crystal	space group	functional	net spin moment [μB per atom]
Mg₃Te₂Se	No. 44	r2SCAN+rVV10	0.00